Simulation summary

monoclinic Pt3Si / DFT (PBEsol) (remark: doubtful) / resistivity at 300 K 29 μΩ cm
Sc8As4S3 in C2/m / r2SCAN meta-GGA / resistivity at 300 K 45 μΩ cm
BaZn4La in F-43m / DFT (PBEsol) / resistivity at 300 K 100 μΩ cm
Cu3Au-type TaIr3 / r2SCAN meta-GGA / resistivity at 300 K 8 μΩ cm
Sn4P3 in R-3m / r2SCAN meta-GGA / resistivity at 300 K 22 μΩ cm
ScAu4 in I4/m / PBEsol + SOC / resistivity at 300 K 11 μΩ cm
Th3SnC in Cmcm / r2SCAN meta-GGA / resistivity at 300 K 64 μΩ cm
Lu2AsTe in R3m / r2SCAN meta-GGA / resistivity at 300 K 47 μΩ cm
YPt5Sb in P4/mmm / PBEsol + SOC / resistivity at 300 K 21 μΩ cm
Pd2AgZn in P4/mmm, fixed Au2AgZn cell / r2SCAN meta-GGA / resistivity at 300 K 4 μΩ cm
Ca2SnGe2 in P4/mbm / r2SCAN meta-GGA / resistivity at 300 K 39 μΩ cm
BaAuIn2Ge in I4mm / DFT (PBEsol) / resistivity at 300 K 24 μΩ cm
Fe8Pt in I4/mmm / DFT (PBEsol) / resistivity at 300 K 9 μΩ cm
SrHgSn in P63mc / PBEsol + SOC / resistivity at 300 K 74 μΩ cm